r2SCAN predicts that Ba2BiScO6 [Fm-3m] has a volume of 14.7 Å³ per atom.

PBE gives TaAgCo2 [P4/mmm] a lowest optical phonon at the zone centre (negative if imaginary) of 96.59 cm⁻¹.

PBE+D3 gives MgZn2O3 [#156] a volume of 12.3 Å³ per atom.

r2SCAN predicts that EuCdSi [#187] has a formation energy of -0.41 eV per atom.

r2SCAN+rVV10 predicts that Pb3(AsO4)2 (lead(II) arsenate) [#14] has a change of the mean refractive index with pressure of 15.13 10⁻³ per GPa, a largest stress-optic coefficient of 13.6 per TPa, a largest acousto-optic figure of merit for longitudinal sound of 21.61 10⁻¹⁵ s³/kg and a largest Brillouin figure n⁷p²/ρv of 317.8 10⁻⁹ m² s/kg.

r2SCAN predicts that W3MoSe6Te2 [#25] (+1% axial strain in the [001] direction) has a calculated smallest direct gap of 0.931 eV.

PBE predicts that ZrTiW [#74] has a density of 9.55 g/cm³, an energy above competing phases of 59 meV/atom, a cohesive energy of 6.64 eV/atom and a states at Fermi level of 1.41 per eV per atom.

r2SCAN gives Li3MgPd2Ge2 [#160] a width of the clear window above the lowest plasmon of 0.00 eV, a width of the hyperbolic range of photon energy of 0.00 eV, a chroma C* of 75, a lightness L* of 86, a redness a* of 1 and a yellowness b* of 75.

r2SCAN+D4 gives VO(OH)2 [Amm2] a volume of 8.3 Å³ per atom.

r2SCAN predicts that CaZnP2 [R-3m] has a volume of 19.9 Å³ per atom.

PBEsol predicts that Mg3S2 [R32] has a formation energy of -0.68 eV per atom.

r2SCAN gives YHgTlPb [#47] a formation energy of -0.38 eV per atom.